Calculated properties

Within DFT-r2SCAN, Ga<sub>2</sub>Pt<sub>3</sub>La<sub>2</sub> in #63 is found to have a colour CIELAB (L*) of 71, a colour CIELAB (a*) of 8, a colour CIELAB (b*) of -3 and a colour CIELAB (C*) of 9.

ZnPt<sub>3</sub>Mg<sub>4</sub> in #139 was studied in DFT-r2SCAN, where its colour CIELAB (L*) equals 86, its colour CIELAB (a*) equals 4, its colour CIELAB (b*) equals 2 and its colour CIELAB (C*) equals 4.

Ir<sub>2</sub>La<sub>3</sub>Si<sub>4</sub> in #12 was studied in DFT-r2SCAN, where its colour CIELAB (L*) equals 71, its colour CIELAB (a*) equals 2, its colour CIELAB (b*) equals -3 and its colour CIELAB (C*) equals 4.

Ag<sub>2</sub>Mg<sub>3</sub>Sr in #12 was studied in DFT-r2SCAN, where its colour CIELAB (L*) equals 91, its colour CIELAB (a*) equals 2, its colour CIELAB (b*) equals 6 and its colour CIELAB (C*) equals 6.

ordered Zr<sub>0.5</sub>Ti<sub>0.5</sub>Fe in #123 was studied in DFT-r2SCAN, where its colour CIELAB (L*) equals 76, its colour CIELAB (a*) equals 1, its colour CIELAB (b*) equals 1 and its colour CIELAB (C*) equals 2.

Within DFT-r2SCAN, Sn<sub>2</sub>InPd<sub>2</sub> in #59 is found to have a colour CIELAB (L*) of 85, a colour CIELAB (a*) of 0.00, a colour CIELAB (b*) of 2 and a colour CIELAB (C*) of 2.

Within DFT-r2SCAN, Au<sub>2</sub>Pd<sub>2</sub>Zr in #12 is found to have a colour CIELAB (L*) of 78, a colour CIELAB (a*) of -4, a colour CIELAB (b*) of 4 and a colour CIELAB (C*) of 6.

tetragonal strontium disilicide was studied in DFT-r2SCAN, where its colour CIELAB (L*) equals 72, its colour CIELAB (a*) equals 9, its colour CIELAB (b*) equals 10 and its colour CIELAB (C*) equals 13.

Al<sub>2</sub>AuNi<sub>3</sub> in #123 was studied in DFT-r2SCAN, where its colour CIELAB (L*) equals 79, its colour CIELAB (a*) equals 0.00, its colour CIELAB (b*) equals 8 and its colour CIELAB (C*) equals 8.

Within DFT-r2SCAN, Sc2PdZn in P4/mmm is found to have a colour CIELAB (L*) of 72, a colour CIELAB (a*) of 4, a colour CIELAB (b*) of 8 and a colour CIELAB (C*) of 9.

Within DFT-r2SCAN, SnGa<sub>3</sub>Pt<sub>4</sub>Ca<sub>2</sub> in #115 is found to have a colour CIELAB (L*) of 85, a colour CIELAB (a*) of -3, a colour CIELAB (b*) of 11 and a colour CIELAB (C*) of 12.

Ga<sub>3</sub>PdSc<sub>2</sub> in #69 was studied in DFT-r2SCAN, where its colour CIELAB (L*) equals 76, its colour CIELAB (a*) equals 4, its colour CIELAB (b*) equals 5 and its colour CIELAB (C*) equals 6.

Within r2SCAN+rVV10, InY<sub>6</sub>As<sub>2</sub>Se<sub>3</sub> in #12 is found to have a colour CIELAB (L*) of 61, a colour CIELAB (a*) of 4, a colour CIELAB (b*) of -2 and a colour CIELAB (C*) of 4.

Within DFT-r2SCAN, MnBe12 in I4/mmm is found to have a colour CIELAB (L*) of 74, a colour CIELAB (a*) of 1, a colour CIELAB (b*) of -2 and a colour CIELAB (C*) of 3.

Within DFT-r2SCAN, IrZr<sub>2</sub>P in #11 is found to have a colour CIELAB (L*) of 74, a colour CIELAB (a*) of 1, a colour CIELAB (b*) of 2 and a colour CIELAB (C*) of 2.

Zr4Rh12P in Im-3m was studied in DFT-r2SCAN, where its colour CIELAB (L*) equals 80, its colour CIELAB (a*) equals -1, its colour CIELAB (b*) equals -2 and its colour CIELAB (C*) equals 2.